DFT results

BaCuScTe2Se (space group Cmcm), zirconium-on-scandium substitution (ZrSc) | r²SCAN+rVV10 with HSE06 band edges (remark: further charges may be stable) | (0/+1) charge transition level above the VBM 0.78 eV | (0/+1) charge transition level below the CBM 0.24 eV
SNF (space group P-421c), under 2 GPa pressure | GW (G0W0@r²SCAN) | E_onset (α = 10 μm⁻¹) 6.534 eV | reflectivity at 589 nm 8.625 % | index of refraction n for 589 nm light 1.832 | k (589 nm) 0.000 | index of refraction n for 193 nm light 2.438 | k (193 nm) 0.117
zirconium nickel indium antimonide (Zr2Ni2InSb) (space group I-42d), (001) surface plane, outermost layer a half-occupied layer of Ni, subsurface Zr2InSb | r2SCAN meta-GGA | directionally averaged tensile surface stress 1.1 N/m
MnAu6Al intermetallic (space group I4/mmm) | r²SCAN + SOC | MAE density -2.58 MJ/m³ | magnetocrystalline anisotropy energy -2.2 meV per magnetic atom | spin contribution to the magnetization 0.36 T